First-principles data

According to HSE06, the (100) facet of CuFSSr (P4/nmm) (slab thickness = 17.5 Å) has an average nearest-neighbor distance of 2.377 Å, a film thickness t from the outermost nuclear positions of 16.46 Å and a shortest nearest-neighbor distance of 2.238 Å.
At the r²SCAN level, the (001) facet of Co2Ge2Lu (I4/mmm) (top layer half a layer of Lu, then Ge) shows a mean of the two principal surface stresses (tension positive) of 0.7 N/m.
At the r²SCAN level, C14 Laves phase Cu3Mg2Si shows an average volume per atom of 14 Å3/atom.
According to r²SCAN, the (101) facet of Cu2GaMnS4 (I-42m) (top layer half a layer of S, then Mn) has an electron work function of 5.5 eV.
At the MACE-MPA-0+D3(BJ) (machine-learned potential) level, thortveitite-type scandium pyrogermanate (ε_biax = +0.75% in the (100) plane) shows a minimum optical phonon frequency ω_min at the Γ point (imaginary modes negative) of -55.34 cm⁻¹.
According to r²SCAN, Cr4CuHgS8 (F-43m) has a Cu-3d N(E_F) per eV per Cu atom of 0.75, a Hg-5d N(E_F) per eV per Hg atom of 0.058, a Cr-3d N(E_F) per eV per Cr atom of 0.32 and a S-3p N(E_F) per eV per S atom of 0.39.
At the r²SCAN level, the (111) surface of B2 TiCo (Pm-3m) (ending in half a plane of Ti over Co) shows an electron work function of 3.4 eV.
At the PBEsol level, GeO8Zr3 (P-43m) shows a minimum optical phonon frequency ω_min at the Γ point (imaginary modes negative) of 149.8 cm⁻¹, a mean clamped-ion dielectric constant of 5.305, an orientation-averaged phonon thermal conductivity at room temperature of 7.840 W/(m K), a κ_l,avg (300 K, no isotope scattering) of 7.930 W/(m K), an orientationally averaged refractive index in the long-wavelength limit of 2.303 and a Δn (n_e − n_o) of 0.000.
According to r²SCAN, FeGe2Zr6 (P-62m) has a Drude plasma energy ħΩ_p of 2.68 eV, an RMS Fermi velocity of 2.59 ×10⁵ m/s, an electrical resistivity times electron MFP of 20.0 ×10⁻¹⁶ Ω m², a minimum plasma energy ħω_p of 2.12 eV, a maximum plasma frequency of 3.53 eV and a ρλ product along the best axis of 12.0 ×10⁻¹⁶ Ω m².
At the r2SCAN+U level, BaCe(CO3)2F (R-3m) shows a specific heat at constant volume at 298 K of 0.445 J g⁻¹ K⁻¹.
According to r2SCAN and r2SCAN+rVV10, CdMgTe2 (R3m) has a largest component of the Pockels tensor of 4.53 pm/V, a max. electro-optic FOM (n³r) of 68.3 pm/V and a maximum electro-optic figure of merit n³r/ε (ε along the field) of 7.86 pm/V.
According to r²SCAN, O6SbSrTa (P-31c) has an electron density-of-states effective mass of 2.3 m_0, an electron effective density of states (Nc) at room temperature of 8.9e+19 cm^-3, an energy separation to the next conduction band of 0.00 eV, a hole eff. mass of 7.0 m_0, an effective hole mass for density of states calculations of 12 m_0 and an effective valence band density of states (300 K) of 1e+21 cm^-3.